First-principles data

Compound & Symmetry & System & Theory & Remark & Result \\
\hline
ordered Ge0.75Si0.25 & P-4m2 & - & r²SCAN & - & rms displacement along one axis at 0 K (Ge) 0.040 Å; rms displacement along one axis at 0 K (Si) 0.048 Å \\
K8At5Br3 & R-3m & Se on Br's site & r²SCAN+rVV10 with HSE06 band edges & further charges may be stable & zero phonon line (electron capture at charge 0) 2.31 eV; relaxation energy (electron capture at charge 0) 0.46 eV; mean phonon energy (electron capture at charge 0) 16 meV; lower bound on the Huang Rhys factor (electron capture at charge 0) 29.8; classical barrier to nonradiative capture (electron capture at charge 0) 1.86 eV; emission peak if radiative (electron capture at charge 0) 1.85 eV \\